Nb3Co8Zn in P3m1, no. 156 / HISS (remark: doubtful: it relaxed to a cell whose proportions differ from the given one's by over 8%; another spin order may be lower) / total spin moment per formula unit: 16.34 μB
LiCuF4 in I41md, no. 109 / r2SCAN / total spin moment per formula unit: 0.00 μB
Rb2WMoN4 in I-4, no. 82 / r2SCAN / total spin moment per formula unit: 0.47 μB
MnInF6 in R-3m, no. 166 / PBEsol (remark: another spin order may be lower) / total spin moment per formula unit: 2.34 μB